{"formula": "PdTi5", "sg": "Cmmm", "xc": "PET-OMAD-S (machine-learned potential)", "cell volume [Å³]": 191.5, "number of atoms in the cell": 12, "volume per atom [Å³]": 15.96}
{"formula": "Ge3Sc5", "sg": "P63/mcm", "xc": "rVV10", "cell volume [Å³]": 326.2, "number of formula units Z": 2}
{"formula": "AlSSe2TeTlZn", "sg": "P1", "xc": "r2SCAN+rVV10", "unit cell volume [Å³]": 185.2, "number of formula units Z": 1}
{"formula": "Au2BaGa2", "sg": "P4/nmm", "xc": "DFT (r2SCAN)", "unit cell volume (Z = 2) [Å³]": 228.7}
{"formula": "BaGeMn", "sg": "Amm2", "xc": "DFT (r2SCAN)", "unit cell volume [Å³]": 493.0, "number of atoms in the cell": 18}
{"formula": "ordered Pt2Ge0.2Si0.8", "sg": "C2/m", "xc": "DFT (r2SCAN)", "conventional cell volume (30 atoms) [Å³]": 470.2}
{"formula": "Pd2Si", "sg": "R-3m", "xc": "MACE-MPA-0 (machine-learned potential)", "cell volume V (hexagonal axes) [Å³]": 272.1, "number of atoms in the cell": 18, "volume per atom [Å³]": 15.12}
{"formula": "Fe2SiV", "sg": "Fm-3m", "xc": "DFT (r2SCAN)", "unit cell volume [Å³]": 178.4, "number of atoms in the cell": 16}
{"formula": "ordered Hf0.5Ti0.5O2", "sg": "P21/c", "xc": "r2SCAN+U", "unit cell volume [Å³]": 260.2, "number of atoms in the cell": 24}
{"formula": "C24H16HgMn2N4S6Sb2", "sg": "P-1", "xc": "r2SCAN+rVV10", "conventional cell volume (55 atoms) [Å³]": 689.1, "volume per atom [Å³]": 12.53}
{"formula": "Al2SrZn2", "sg": "P4/mmm", "xc": "optPBE-vdW", "unit-cell volume (5 atoms) [Å³]": 105.4}
{"formula": "BeTe2Zn", "sg": "I-42d", "xc": "HSE06+D3", "cell volume V (16 atoms) [Å³]": 386.7}
{"formula": "Al4ScTa", "sg": "F-43m", "xc": "MS1", "volume of the unit cell [Å³]": 400.4, "number of formula units Z": 4, "volume per atom [Å³]": 16.69}
{"formula": "ScNaTe2", "sg": "P-421m", "xc": "DFT (LDA)", "cell volume V [Å³]": 215.7, "number of formula units Z": 2}
{"formula": "AgGeTi6", "sg": "P-6m2", "xc": "PET-OMat-S (machine-learned potential)", "unit-cell volume (8 atoms) [Å³]": 133.2, "volume per atom [Å³]": 16.66}
{"formula": "P2S6Zn2", "sg": "C2/m", "xc": "r2SCAN+D4", "cell volume V (Z = 2) [Å³]": 397.4}
{"formula": "MgCuAl", "sg": "Imma", "xc": "hybrid DFT (HSE06)", "unit cell volume [Å³]": 191.3, "number of atoms in the cell": 12}
{"formula": "ε-H2Ti", "xc": "DFT (r2SCAN)", "volume of the unit cell (Z = 2) [Å³]": 42.60}
{"formula": "ordered K0.5Na2.5H2F", "sg": "P-3m1", "xc": "r2SCAN+rVV10", "unit cell volume [Å³]": 169.4, "number of atoms in the cell": 12, "volume per atom [Å³]": 14.12}
{"formula": "CaSe4Y3", "sg": "Cmmm", "xc": "DFT (r2SCAN)", "volume of the conventional unit cell (16 atoms) [Å³]": 388.0}
{"formula": "hexagonal diamond Si", "sg": "P63/mmc", "xc": "PET-OMat-S (machine-learned potential)", "unit cell volume [Å³]": 81.68, "number of atoms in the cell": 4, "volume per atom [Å³]": 20.42}
{"formula": "Cl2Cu", "sg": "P4/mmm", "xc": "PBEsol+D3(BJ)", "volume of the unit cell [Å³]": 69.94, "number of atoms in the cell": 3}
{"formula": "CsLiTe", "sg": "P-6m2", "xc": "DFT-PBEsol", "cell volume V [Å³]": 108.0, "number of formula units Z": 1}
{"formula": "Ag2BaIn6", "sg": "P4/mmm", "xc": "DFT (r2SCAN)", "unit-cell volume (9 atoms) [Å³]": 239.3}